According to HSE06, with the vacuum from r²SCAN+rVV10, a (011)-oriented surface of Ga2SrSe4 (Cccm) has a HSE06 ionization potential of the most stable surface of 6.51 eV and a surface HSE06 electron affinity of 3.76 eV.